Simulation summary

Q: What does DFT (r2SCAN) give for ordered Hf0.5Ti1.5Rh (P4mm)?
A: The energy above the convex hull is 21 meV per atom, the cohesive energy (E_coh) is 5.86 eV per atom, the density of states at the Fermi energy is 0.46 per eV per atom, the band-structure Sommerfeld coefficient γ_band is 3.27 mJ/(mol K²), the ρ is 9.10 g/cm³ and the E_form (SOC) is -0.641 eV per atom.

Task: estimate the harmonic phonons (r2SCAN, with PBEsol+U's Born charges) result for La4CuAl3O12 (P-1).
Answer: high-to-low edge ratio of the lowest-lying vibrational band gap at the r2SCAN level (1 if no gap opens) 1, r2SCAN-calculated energy of zero-point motion 65.5 meV per atom, r²SCAN-calculated S_vib at 298 K 382 J/(mol K) and constant-volume heat capacity at 298 K (r2SCAN, harmonic approximation) 384 J/(mol K)

Q: What does PBEsol+DMFT give for MnPt3 (P63/mmc) (on the lattice of MnFe3)?
A: The Sommerfeld coefficient is 18.932 mJ/(mol K²).

Task: estimate the DFT (r2SCAN) result for Sc2Co5GaSi2 (P4/mbm).
Answer: energy above the convex hull 99 meV per atom, cohesive energy (E_coh) 4.81 eV per atom, density of states at the Fermi energy 0.43 per eV per atom, band-structure Sommerfeld coefficient γ_band 10.1 mJ/(mol K²) and ρ 6.45 g/cm³

Task: estimate the DFT (r2SCAN) result for layered perovskite LiLaTiO4.
Answer: vibrational entropy at 50 K 7.0 J/(mol K), vibrational entropy at 100 K 30.1 J/(mol K), vibrational entropy at 200 K 85.4 J/(mol K), vibrational entropy at 298 K 134.4 J/(mol K), vibrational entropy at 600 K 240.1 J/(mol K) and vibrational entropy at 1000 K 324.8 J/(mol K)

Q: What does DFT (r2SCAN) give for YMgPd6 (P4/mmm)?
A: The energy above the convex hull is 16 meV per atom, the cohesive energy (E_coh) is 4.47 eV per atom, the density of states at the Fermi energy is 0.85 per eV per atom, the band-structure Sommerfeld coefficient γ_band is 16.08 mJ/(mol K²) and the ρ is 9.62 g/cm³.

Task: estimate the DFT (r2SCAN) result for LaCuGe (I41md).
Answer: energy above the convex hull 34 meV per atom, cohesive energy (E_coh) 4.61 eV per atom, density of states at the Fermi energy 0.66 per eV per atom, band-structure Sommerfeld coefficient γ_band 4.68 mJ/(mol K²) and ρ 6.92 g/cm³

Q: What does DFT (r2SCAN) give for Mg5ZrPd4 (P4/mmm)?
A: The energy above the convex hull is 46 meV per atom, the cohesive energy (E_coh) is 3.62 eV per atom, the density of states at the Fermi energy is 0.41 per eV per atom, the band-structure Sommerfeld coefficient γ_band is 9.8 mJ/(mol K²) and the ρ is 6.22 g/cm³.

Q: What does PBEsol+DMFT give for Zr2MoAu (P4/mmm) (+2.25% shear strain between [100] and [001])?
A: The Sommerfeld coefficient is 7.000 mJ/(mol K²).

Task: estimate the DFT (r2SCAN) result for TiFeRh4Zn2 (P4/mmm).
Answer: energy above the convex hull 0.0 meV per atom, cohesive energy (E_coh) 4.89 eV per atom, density of states at the Fermi energy 0.18 per eV per atom, band-structure Sommerfeld coefficient γ_band 3.28 mJ/(mol K²) and ρ 9.91 g/cm³

Q: What does DFT (r2SCAN) give for Cu3Ag2 (P4/nmm)?
A: The energy above the convex hull is 47 meV per atom, the cohesive energy (E_coh) is 3.44 eV per atom, the density of states at the Fermi energy is 0.29 per eV per atom, the band-structure Sommerfeld coefficient γ_band is 3.45 mJ/(mol K²) and the ρ is 9.78 g/cm³.

Q: What does r2SCAN+rVV10 give for C:H glass (9 at.% H, mass density 2.639 g cm⁻³) (remark: a learned potential made the glass)?
A: The phonon contribution to the entropy at 300 K is 0.529 k_B per atom and the ZPVE is 182 meV per atom.

Task: estimate the DFT (r2SCAN) result for Sr2RhRuO6 (R-3).
Answer: constant-volume heat capacity at 50 K 35 J/(mol K), constant-volume heat capacity at 100 K 95 J/(mol K), constant-volume heat capacity at 200 K 168 J/(mol K), constant-volume heat capacity at 298 K 202 J/(mol K), constant-volume heat capacity at 600 K 235 J/(mol K) and constant-volume heat capacity at 1000 K 244 J/(mol K)

Task: estimate the DFT (r2SCAN) result for VPdPt (Cmcm).
Answer: energy above the convex hull 17 meV per atom, cohesive energy (E_coh) 5.30 eV per atom, density of states at the Fermi energy 0.52 per eV per atom, band-structure Sommerfeld coefficient γ_band 3.66 mJ/(mol K²), ρ 13.43 g/cm³ and E_form (SOC) -0.473 eV per atom

Task: estimate the DFT (r2SCAN) result for walstromite (BaCa2Si3O9).
Answer: vibrational entropy at 50 K 18 J/(mol K), vibrational entropy at 100 K 68 J/(mol K), vibrational entropy at 200 K 176 J/(mol K), vibrational entropy at 298 K 267 J/(mol K), vibrational entropy at 600 K 476 J/(mol K) and vibrational entropy at 1000 K 651 J/(mol K)

Task: estimate the DFT (r2SCAN) result for PtTi3N2 (P63/mmc).
Answer: energy above the convex hull 52 meV per atom, cohesive energy (E_coh) 6.47 eV per atom, density of states at the Fermi energy 0.43 per eV per atom, band-structure Sommerfeld coefficient γ_band 6.12 mJ/(mol K²), ρ 8.72 g/cm³ and E_form (SOC) -1.578 eV per atom

Q: What does DFT (r2SCAN) give for YScPdPt (Amm2)?
A: The energy above the convex hull is 47 meV per atom, the cohesive energy (E_coh) is 5.58 eV per atom, the density of states at the Fermi energy is 0.63 per eV per atom, the band-structure Sommerfeld coefficient γ_band is 5.92 mJ/(mol K²), the ρ is 8.85 g/cm³ and the E_form (SOC) is -1.078 eV per atom.

Task: estimate the r2SCAN+rVV10, harmonic, at constant volume result for MgBe4Se4S (R3m) (element: Mg).
Answer: constant-volume heat capacity at 298 K (r2SCAN, harmonic approximation) 202 J/(mol K)

Q: What does r2SCAN, quasi-harmonic to first order, at constant pressure, with the electrons' part, if any give for Nb2Ni (P42/mnm)?
A: The heat capacity at constant pressure at 300 K (r2SCAN) is 73.8 J/(mol K).

Task: estimate the PBEsol+DMFT result for a thin film exposing the (110) face of ordered MgZr0.5Ti0.5 (about 8 Å thick).
Answer: Sommerfeld coefficient 6.388 mJ/(mol K²)

Q: What does PBEsol+DMFT give for VCr2MgB4 (Pmmm)?
A: The Sommerfeld coefficient is 8.472 mJ/(mol K²).

Q: What does PBEsol+DMFT give for CoIr5 (P4/mmm)?
A: The Sommerfeld coefficient is 27.546 mJ/(mol K²).

Q: What does DFT (r2SCAN) give for LiPd6Pt (Fm-3m)?
A: The energy above the convex hull is 0.0 meV per atom, the cohesive energy (E_coh) is 4.18 eV per atom, the density of states at the Fermi energy is 1.33 per eV per atom, the band-structure Sommerfeld coefficient γ_band is 25.12 mJ/(mol K²), the ρ is 11.95 g/cm³ and the E_form (SOC) is -0.197 eV per atom.

Q: What does PBEsol+DMFT give for TaFe4Hg (F-43m) (on the lattice of TaFe4Zn)?
A: The Sommerfeld coefficient is 61.62 mJ/(mol K²).